compound; symmetry; method; valence-band separation Ev1 − Ev2 [eV]
SiO2; Imma; r2SCAN meta-GGA; 0.12